First-principles data

DFT-r2SCAN predicts that samarium metaborate [C2/c] (at 300 kelvin) has a 50% thermal conductivity accumulation frequency of 90 1/cm and a 90% thermal conductivity accumulation frequency of 637 1/cm.
DFT-r2SCAN predicts that cobalt digermanide [Cmce] (at 600 kelvin) has a 50% thermal conductivity accumulation frequency of 73 1/cm and a 90% thermal conductivity accumulation frequency of 175 1/cm.
r2SCAN+U gives O'3-NaNiO2 [C2/m] (at 600 K) a 50% thermal conductivity accumulation frequency of 151 1/cm and a 90% thermal conductivity accumulation frequency of 343 1/cm.
DFT-r2SCAN predicts that Sr2ZnReO6 [I4/m] (at 300 K) has a 50% thermal conductivity accumulation frequency of 80 1/cm and a 90% thermal conductivity accumulation frequency of 458 1/cm.
DFT-r2SCAN gives tantalum(III) nitride [I4$_{1}$md] (at 300 kelvin) a 50% thermal conductivity accumulation frequency of 168 1/cm and a 90% thermal conductivity accumulation frequency of 212 1/cm.
r2SCAN+U predicts that bismuth nickel manganese oxide [C2/c] (at 300 kelvin) has a 50% thermal conductivity accumulation frequency of 43 1/cm and a 90% thermal conductivity accumulation frequency of 203 1/cm.
DFT-r2SCAN predicts that PbFCl-type gadolinium oxide chloride (at 300 kelvin) has a 50% thermal conductivity accumulation frequency of 82 1/cm and a 90% thermal conductivity accumulation frequency of 405 1/cm.
DFT-r2SCAN gives SrTiP2O8 [C2/c] (absolute temperature 300 K) a 50% thermal conductivity accumulation frequency of 67 1/cm and a 90% thermal conductivity accumulation frequency of 347 1/cm.